Ag3CrO4Cl [P4/nmm], free carriers (electrons) / r²SCAN+SOC (remark: The undoped crystal's own electrons and holes change the coefficient by 10 μV/K or more up to 10¹⁸ per cm³ at 900 K, and the second set's often at heavier doping and lower temperature too. Those values hang on the gap, and on giving electrons and holes the same relaxation time. r2SCAN usually makes a gap too narrow. HSE06 gives these bands a gap of 2.25 eV) / peak thermoelectric power factor per relaxation time at room temperature: 9.6 ×10¹⁰ W/(m K² s) / peak thermoelectric power factor per relaxation time at 600 K: 20 ×10¹⁰ W/(m K² s) / peak thermoelectric power factor per relaxation time at 900 K: 27 ×10¹⁰ W/(m K² s)
ZnPdF6 [R-3] / DFT (r2SCAN) / conduction-band Fröhlich electron–phonon coupling constant: 4.33 / e⁻ polaron binding energy: 216 meV / Fröhlich electron-phonon coupling parameter for holes: 4.01 / polaron binding energy for holes: 199 meV / m* (hole polaron): 9.3 m₀ / average ħω_LO: 47 meV
Mo-Pt compound MoPt4 [I4/m] / PET-OMat-S (machine-learned potential) / wavenumber of the lowest-lying optical phonon at the Brillouin zone centre (negative if imaginary): 107.4 cm^-1
potassium manganese iron chloride KMnFeCl6 [P312] / hybrid DFT (HSE06) / calculated lowest direct bandgap: 2.33 eV